Simulation summary

According to r2SCAN + SOC, O2Pb [Pnma, #62] (remark: The undoped crystal's own electrons and holes change the coefficient by 10 μV/K or more up to 10²¹ per cm³ at 300 K, up to 10²¹ at 600 K and up to 10²¹ at 900 K, and the second set's often at heavier doping and lower temperature too. Those values, of which some even have their sign reversed, hang on the overlap, and on giving electrons and holes the same relaxation time. r2SCAN can close a real gap) has a Sa (undoped, 600 K) of -42 μV K⁻¹, a Sa (undoped, 900 K) of -50 μV K⁻¹, an intrinsic Sbb(300 K) of -33 μV K⁻¹, an intrinsic Sbb(600 K) of -53 μV K⁻¹ and an intrinsic Sbb(900 K) of -62 μV K⁻¹.
At the derived from AMSET without the carriers' screening of phonons (r2SCAN's bands fitted to HSE06's, with spin-orbit coupling), and from the phonons' Boltzmann equation (r2SCAN+rVV10) level, CuNaSe2 [P21/c, #14] (temperature: 600, bands: hse06, carriers: electrons, doping: 19) shows a figure of merit zT at 600 K and optimal electron doping, with κl scaled from its 300 K value of 0.749.
At the r2SCAN+U level, CrLaO6Re [P-31c, #163] shows an absolute value of the spin moment μS at the Cr site (SOC included) of 2.39 Bohr magnetons and an absolute value of the spin moment μS at the Re site (SOC included) of 0.37 Bohr magnetons.
At the r2SCAN+rVV10 level, Im-3m Fe(110) on R-3c LaCuO3(10-14) shows a work of separation of 4.22 J/m2, a d_min (film–substrate) of 1.88 Å and a Φ(Fe) − Φ(LaCuO3) of -0.78 eV.
According to r2SCAN meta-GGA, La3MgZn8 [R3m, #160] has an intensity reflection coefficient at 450 nm of 69 %, an intensity reflection coefficient at 550 nm of 70 %, an intensity reflection coefficient at 633 nm of 71 % and an intensity reflection coefficient at 650 nm of 71 %.
At the RPA@r2SCAN level, NiPd2Ta [I4/mmm, #139] (remark: doubtful: it includes the strain energy of another functional's geometry) shows an E_f of -0.44 eV per atom.
According to DFT (PBEsol), Mn4NiPd3 [Fmmm, #69] has a calculated bandgap of 0.00 eV.
According to r2SCAN+rVV10, C16H32N2O9 [C2] has an energy above the hull (EAH) of 165 meV/atom, a cohesive energy (E_coh) of 4.37 eV per atom and a volumetric mass density of 1.59 g/cm^3.
At the DFT (PBEsol) level, Ruddlesden-Popper Ba2O4Sn (+2% [110] uniaxial strain, lateral dimensions fixed) shows a min. optical phonon freq. at Γ (imag. as negative) of 76.81 cm-1, a one-third of the trace of the high-frequency dielectric tensor of 4.408 and a long-wavelength index of refraction (isotropic average) of 2.100.
According to r2SCAN meta-GGA, Pb26CrSe27 [I4/mmm] has an E_f of -0.66 eV per atom.
According to r2SCAN + SOC, CoHf4Zn3 [P4/mmm, #123] has a Co orbital moment for magnetization along the c axis of 0.076 Bohr magnetons and an orbital moment of Co for a-axis magnetisation of 0.071 Bohr magnetons.
At the r2SCAN meta-GGA level, Ag3GaMg2 [Cmmm, #65] shows an intensity reflection coefficient at 450 nm of 70 %, an intensity reflection coefficient at 550 nm of 68 %, an intensity reflection coefficient at 633 nm of 73 % and an intensity reflection coefficient at 650 nm of 75 %.